Calculated properties

Calculations on 2H delafossite CuYO$_2$ with DFT-r2SCAN yield a net moment per formula unit of 0.00 μB.
With r2SCAN+U, we obtain for MgFeC$_2$O$_6$ (P$\bar{1}$) a net moment per formula unit of 0.00 μB.
Calculations on Ti2TaC3 (P-3m1) with DFT-r2SCAN yield a net moment per formula unit of 0.00 μB.
With DFT-PBEsol, we obtain for Al$_2$FeCs (P4/nmm) a net moment per formula unit of 0.00 μB.
With DFT-r2SCAN, we obtain for ZrCuSiAs-type MnLaAsO (P4/nmm) a net moment per formula unit of 0.00 μB.
With DFT-r2SCAN, we obtain for Ti$_2$SeS (P$\bar{6}$m2) a net moment per formula unit of 0.00 μB.
With DFT-r2SCAN, we obtain for BiMg$_2$N (R$\bar{3}$m) a net moment per formula unit of 0.00 μB.
With DFT-HSE06, we obtain for Hf3RhCo4Ir4 (P2/m) (remark: another spin order may be lower) a net moment per formula unit of 8.23 μB.
With r2SCAN+U, we obtain for La2Mn2O5 (Cmcm) a net moment per formula unit of 0.00 μB.
Calculations on Cu$_2$NiCo$_7$ (R$\bar{3}$m) with DFT-r2SCAN (remark: the magnetic order is undecided) yield a net moment per formula unit of 13.19 μB.
Calculations on D8m Cr$_5$Si$_3$ with BEEF-vdW yield a net moment per formula unit of 0.00 μB.
Calculations on Pt$_3$Ge$_2$ (Cmcm) with DFT-r2SCAN yield a net moment per formula unit of 0.00 μB.
With v2-sregTM, we obtain for VNi$_2$AgS$_4$ (P$\bar{4}$2m) (remark: other calculations of this phase find no net moment) a net moment per formula unit of 1.94 μB.
Calculations on Hg$_2$As$_3$Br (C2/c) with r2SCAN+rVV10 yield a net moment per formula unit of 0.00 μB.
Calculations on Al$_2$InP$_3$ (Cmc2$_1$) with DFT-HSE06 yield a net moment per formula unit of 0.00 μB.
With DFT-r2SCAN, we obtain for AlCu$_5$ (P$\bar{6}$2m) a net moment per formula unit of 0.00 μB.
With PBE+U, we obtain for CoZnV4O8 (I-4) (remark: another spin order may be lower) a net moment per formula unit of 5.00 μB.
Calculations on Tl$_2$Sc$_3$Pm$_3$C$_2$ (R$\bar{3}$m) with DFT-r2SCAN (remark: 4f moments left out) yield a net moment per formula unit of 0.00 μB.
With DFT-r2SCAN, we obtain for Fe$_4$Li$_8$O$_{11}$ (P1) a net moment per formula unit of 0.00 μB.
With DFT-r2SCAN, we obtain for MnRbTe$_2$ (I$\bar{4}$m2) a net moment per formula unit of 4.0 μB.
With DFT-r2SCAN, we obtain for Mn2RuGa (P4/mmm) a net moment per formula unit of 0.00 μB.
With PBEsol+SOC, we obtain for MnRuCoSn (F-43m) (remark: other calculations of this phase find no net moment) a net moment per formula unit of 4.09 μB.
With DFT-PBE, we obtain for Hg$_{13}$Au$_6$Ni$_3$Sr$_4$ (P$\bar{6}$m2) a net moment per formula unit of 0.00 μB.
With r2SCAN+rVV10, we obtain for CsAsF$_6$ (cesium hexafluoroarsenate) (R$\bar{3}$) a net moment per formula unit of 0.00 μB.